LiTlMg2Te3 [P3m1]; r2SCAN+rVV10; unit cell volume: 220.2 Å³; number of formula units Z: 1